[GGA-PBEsol] Co5FeMn [P2/m, No. 10] (remark: doubtful; another spin order may be lower): magnetic moment = 7.71 μB per formula unit
[GGA-PBE] FeCr2O4 [Fd-3m]: magnetic moment = 2.00 μB per formula unit
[HSE] Ag2SiP2 [I-42d, No. 122]: magnetic moment = 0.00 μB per formula unit
[r²SCAN] AlGaCo4U4 [Pmmm, No. 47] (remark: the magnetic order is undecided): magnetic moment = 0.00 μB per formula unit
[GGA-PBEsol] KSmTe2 [R-3m] (remark: other calculations of this phase find no net moment): magnetic moment = 5.02 μB per formula unit
[rSCAN] Ni2MnTa [I4/mmm, No. 139]: magnetic moment = 2.82 μB per formula unit
[r²SCAN] PbO [Ibam, No. 72]: magnetic moment = 0.00 μB per formula unit
[r²SCAN] Tl4Sr8Nb11ReO40 [P4]: magnetic moment = 0.40 μB per formula unit
[r²SCAN+rVV10] pseudocubic In2CdSe4: magnetic moment = 0.00 μB per formula unit
[GGA-PBEsol] In3Cd2RhCe [P-4m2, No. 115] (remark: another spin order may be lower): magnetic moment = 0.61 μB per formula unit
[r²SCAN+rVV10] Ge5As2Te8 [P-3m1, No. 164]: magnetic moment = 0.00 μB per formula unit
[r²SCAN+rVV10] MnMgSe2 [P-4m2, No. 115]: magnetic moment = 0.00 μB per formula unit